DFT results

We ran r²SCAN + SOC on Ba₂MgBiSb (Cmc2₁) (remark: The undoped crystal's own electrons and holes change the coefficient by 10 μV/K or more up to 10¹⁸ per cm³ at 900 K, and the second set's often at heavier doping and lower temperature too. Those values hang on the gap, and on giving electrons and holes the same relaxation time. r2SCAN usually makes a gap too narrow. HSE06 gives these bands a gap of 0.82 eV) and found that its a-axis electrical conductivity per relaxation time σ/τ of the undoped material at 600 K is 0.0060 ×10¹⁸ per Ω m s, its a-axis electrical conductivity per relaxation time σ/τ of the undoped material at 900 K is 0.11 ×10¹⁸ per Ω m s, its σ_b/τ (undoped, 600 K) is 0.0022 ×10¹⁸ per Ω m s, its σ_b/τ (undoped, 900 K) is 0.037 ×10¹⁸ per Ω m s, its intrinsic σ/τ along c at 600 K is 0.0020 ×10¹⁸ per Ω m s and its intrinsic σ/τ along c at 900 K is 0.041 ×10¹⁸ per Ω m s.
We ran r²SCAN+U on BaCoRuO5 (P-1) and found that its distance to the convex hull is 61 meV/atom and its crystallographic density D_x is 6.03 g cm⁻³.
We ran r2SCAN meta-GGA on vanadium diphosphide (C2/m) and found that its average Bader volume of V is 8.7 Å³ and its average Bader volume of P is 16.1 Å³.
We ran r²SCAN shifted to the HSE06 gap on K2Li2ZrO4 (C2/m) and found that its index of refraction along c at a wavelength of 589 nm is 1.77, its refractive index for 589 nm light polarised parallel to the b-axis is 1.83 and its n(589 nm) for E ⊥ bc is 1.84.
When Zr₇Sn (Fm-3m) is calculated with r2SCAN meta-GGA, the bulk modulus is 97 GPa.
We ran r²SCAN+rVV10 on SrAg₂TeSe₄ (Imma) and found that its hyperbolic window width is 0.00 eV and its interband ε_2 averaged over 800–2500 nm is 23.
We ran r2SCAN meta-GGA on Co₂MnSn (Fm-3m) and found that its interband imaginary permittivity ε″ at 0.5 eV is 7.4, its interband imaginary permittivity ε″ at 0.75 eV is 6.6, its interband imaginary permittivity ε″ at 1 eV is 7.7, its interband imaginary permittivity ε″ at 1.25 eV is 7.7, its interband imaginary permittivity ε″ at 1.5 eV is 6.9 and its interband imaginary permittivity ε″ at 2 eV is 13.
When CaAuMg2Ga (Fmm2) is calculated with DFT (PBEsol), the electronic density of states near the Fermi level (within about 0.4 eV) is 0.539 states/eV per atom.
We ran r²SCAN with HSE06 band edges on a native oxygen interstitial (Oᵢ) in AgCuAl₂O₄ (P-6m2) (in the growth that favours it most) and found that its charge-state 0 formation energy (E_F at the VB maximum) is 3.95 eV and its charge-state -2 formation energy (E_F at the VB maximum) is 6.84 eV.
We ran r2SCAN meta-GGA on Ti₂CoPt₂CuZn₂ (P-4m2) and found that its occupation n_3d per Ti atom is 3.0, its centroid of the occupied Ti 3d PDOS (E_F = 0) is -2.45 eV, its occupation n_3d per Co atom is 7.8, its centroid of the occupied Co 3d PDOS (E_F = 0) is -2.35 eV, its occupation n_5d per Pt atom is 9.0 and its centroid of the occupied Pt 5d PDOS (E_F = 0) is -4.16 eV.
When SrSc₂Ni₃ (P4/mmm) is calculated with r2SCAN meta-GGA, the volume is 17.9 Å³/atom.
We ran r²SCAN+rVV10 on In₆GaBi₂ (C2/m) and found that its R at λ = 450 nm is 80 %, its R at λ = 550 nm is 81 %, its R at λ = 633 nm is 82 % and its R at λ = 650 nm is 82 %.